DFT results

| compound | space group | method | result |
|---|---|---|---|
| LaBa₃ | P-6m2, no. 187 | r²SCAN | energy above the convex hull 98 meV per atom; cohesive energy 2.41 eV per atom; DOS at the Fermi level 1.13 per eV per atom; bare Sommerfeld coefficient 10.68 mJ/(mol K²); ρ_calc 4.00 g/cc |
| Rh₅NbMg₂B₂ | P4/mbm, no. 127 | r²SCAN | energy above the convex hull 49 meV per atom; cohesive energy 5.51 eV per atom; DOS at the Fermi level 0.35 per eV per atom; bare Sommerfeld coefficient 8.2 mJ/(mol K²); ρ_calc 8.44 g/cc |
| CaScMg2Pd4 | R-3m | r²SCAN | energy above the convex hull 40 meV per atom; cohesive energy 3.97 eV per atom; DOS at the Fermi level 0.43 per eV per atom; bare Sommerfeld coefficient 8.08 mJ/(mol K²); ρ_calc 6.49 g/cc |
| CaLa2Ga6 | P6/mmm | r²SCAN | energy above the convex hull 11 meV per atom; cohesive energy 3.73 eV per atom; DOS at the Fermi level 0.46 per eV per atom; bare Sommerfeld coefficient 9.72 mJ/(mol K²); ρ_calc 5.75 g/cc |
| AgNaSbBr₆ | P312, no. 149 | r2SCAN+rVV10 | energy above the convex hull 53 meV per atom; cohesive energy 2.53 eV per atom; DOS at the Fermi level 0.59 per eV per atom; bare Sommerfeld coefficient 12.51 mJ/(mol K²); ρ_calc 4.48 g/cc; E_form (SOC) -0.748 eV per atom |
| Rh₅MgY₂B₂ | P4/mbm, no. 127 | r²SCAN | energy above the convex hull 0.0 meV per atom; cohesive energy 5.76 eV per atom; DOS at the Fermi level 0.38 per eV per atom; bare Sommerfeld coefficient 8.9 mJ/(mol K²); ρ_calc 8.43 g/cc |
| NiBa₅ | Cm, no. 8 | r²SCAN | energy above the convex hull 86 meV per atom; cohesive energy 2.39 eV per atom; DOS at the Fermi level 0.36 per eV per atom; bare Sommerfeld coefficient 5.04 mJ/(mol K²); ρ_calc 3.89 g/cc |
| Ga₂InGe | R-3m, no. 166 | r²SCAN | energy above the convex hull 125 meV per atom; cohesive energy 2.86 eV per atom; DOS at the Fermi level 0.43 per eV per atom; bare Sommerfeld coefficient 4.08 mJ/(mol K²); ρ_calc 6.32 g/cc |